Crystal, Symmetry, System, measured, Theory, Remark, Result
orthorhombic K₂ZnSe₂, "Ibam, #72", (010) surface plane, -, r2SCAN+rVV10, -, γ_surf 0.27 J/m²
trigonal LiPbCeBr₆, "P3̄1c, #163", -, -, r2SCAN+U, -, m(Ce) 1.01 μB
Mo8O23, P2/c, "(010) surface, ending in half a plane of O over 4 Mo", -, r2SCAN+U, -, tensile surface stress τ averaged over in-plane directions 1.3 N/m
tetragonal BaCaF₄, "I4₁/amd, #141", -, -, r2SCAN, -, E_hull 55 meV/atom; atomisation energy per atom 5.43 eV per atom; crystal density 4.26 g cm⁻³
triclinic CrTa₂F₁₂, "P1̄, #2", -, -, HSE06, -, size of the largest magnetic moment inside any chromium atomic sphere 3.17 μB
rhombohedral BaNiBr₆, "R3̄m, #166", -, -, WC, doubtful: it includes the strain energy of another functional's geometry, ΔEf -1.07 eV per atom
rhombohedral indium gallium zinc oxide (InGaZnO₄), "R3m, #160", -, -, HSE06, -, V/N 11.7 Å^3/atom
SrAlGeF, P4/nmm, at 300 K, -, r2SCAN, "metallic, and in good metals electrons carry most of the heat; the lattice part leaves out scattering by electrons, so may be too high", grain-interior phonon thermal conductivity parallel to a at 100 nm grain size 6.1 W/mK; intragrain lattice thermal conductivity along b for a grain size of 100 nm 6.1 W/mK; c-axis lattice thermal conductivity of a single 100 nm grain 1.9 W/mK
Ni4Ge3Si, P21/m, at 300 K, -, r2SCAN, -, median mean free path of heat carriers 27 nm; median phonon group velocity (heat-carrying modes) 3.0 km s⁻¹; κ-weighted median phonon relaxation time 8.0 ps
monoclinic tellurium(IV) oxide (TeO₂), "C2, #5", -3% equibiaxial strain in (100), "unstrained TeO2 (α, P41212): optical gap 3.75 eV", LMBJ, -, calculated band gap 4.19 eV
tetragonal CaPd₄Sb₂, "P4₂/mnm, #136", -, -, r2SCAN, -, calculated band gap with SOC 0.00 eV
CsMnTiS3, P-1, -, -, HSE06, -, calculated lowest direct bandgap 1.90 eV
rhombohedral Cu₂Cr₃TaS₈, "R3̄m, #166", 120-degree spin ordering, -, PBEsol, -, total magnetic moment per atom 0.00 μ_B/atom
monoclinic Sb₂AsS₂, "C2/m, #12", -, -, MN12-SX, -, calculated band gap 0.85 eV
cubic Ba₂VH₆, "Fm3̄m, #225", -, -, r2SCAN, -, V/N 14.8 Å^3/atom
RbNdO2, R-3m, at 300 K, -, r2SCAN, -, lattice thermal conductivity (kL) 5.6 W/mK; kL (no isotope scattering) 5.7 W/mK; lattice thermal conductivity at a grain size of 100 nm 4.4 W/mK; lattice contribution to the thermal diffusivity 2.9 mm²/s; volumetric heat capacity at constant volume 1.96 MJ/(m³ K); heat-capacity-weighted mean anharmonic linewidth relative to frequency (%) 2.5
triclinic AgMnInS₃, "P1, #1", -, -, PBEsol, -, V/N 22.4 Å^3/atom
RuIrTaSe6, P1, -, -, r2SCAN+rVV10, -, crystal density 8.08 g cm⁻³; energy above the lowest-energy combination of other phases 114 meV/atom; atomisation energy per atom 4.88 eV per atom
"junction between ZnSTe (56.25% Te) and AlAsSb (37.5% Sb), pseudomorphic on AlAs₀.₆₂₅Sb₀.₃₇₅(110)", -, -, -, HSE06+SOC, this method failed a lab check: barrier for electrons, Ec(AlAs₀.₆₂₅Sb₀.₃₇₅) - Ec(ZnS₀.₄₃₇₅Te₀.₅₆₂₅) 0.134 eV
monoclinic IrInO₄, "P2₁/c, #14", -, -, PBEsol+SOC, -, density of states within about 0.4 eV of the Fermi energy 0.473 states/eV per atom
monoclinic CsK₃Au₂BiSb, "Pm, #6", -, -, PBEsol, doubtful, static k value 14.4
LaMg2NbN4, Pnma, -, -, r2SCAN, -, crystal density 4.67 g cm⁻³; energy above the lowest-energy combination of other phases 18 meV/atom; atomisation energy per atom 5.41 eV per atom
monoclinic BaBiSe₃, "C2/m, #12", -, -, r2SCAN+rVV10, -, average atomic basin volume of barium from Bader analysis 30.1 Å^3; average atomic basin volume of bismuth from Bader analysis 25.8 Å^3; average atomic basin volume of selenium from Bader analysis 37.0 Å^3
triclinic C₄H₂₂Cl₃O₁₀Pr, "P1̄, #2", -, -, r2SCAN+rVV10, -, ΔEf -1.04 eV per atom